PtSnSe4 in C2/m, (100) surface, ending in Se over Se and PtSn, from the bulk band edges
functional: r2SCAN+rVV10
E_vac − E_VBM: 5.49 eV

NiHf in P21/m
functional: DFT-r2SCAN
lowest ω_opt(Γ) (< 0 if imaginary): 93.30 cm-1

SeS2 in P1
functional: r2SCAN+D3(BJ)
lowest ω_opt(Γ) (< 0 if imaginary): 33.58 cm-1

ScTi5Co6 in Immm
functional: DFT-r2SCAN
average QTAIM atomic volume of Sc: 9.9 Å^3
average QTAIM atomic volume of Ti: 10.1 Å^3
average QTAIM atomic volume of Co: 17.3 Å^3

double perovskite Ba2InTaO6, In-site vacancy (VIn), in the growth limit that most favours this defect
functional: r2SCAN with HSE06 band edges
midgap formation energy: -0.60 eV

LuInO3 in R3c
functional: DFT-PBEsol
cell volume per atom: 13.1 A^3/atom

FePtAl2 in P4/mmm
functional: DFT-r2SCAN
mean Bader charge on iron atoms: -0.69 e
mean Bader charge on platinum atoms: -3.02 e
mean Bader charge on aluminum atoms: 1.85 e

Zr3N2 in R-3m, P = 3 GPa
functional: DFT-PBEsol
lowest ω_opt(Γ) (< 0 if imaginary): 95.49 cm-1